Computed values

Formula & Space group & Method & DOS at the Fermi level (SOC included) [per eV per atom] \\
\hline
Ga1 Ge1 Ta4 & P4/mcc, no. 124 & r2SCAN & 0.50 \\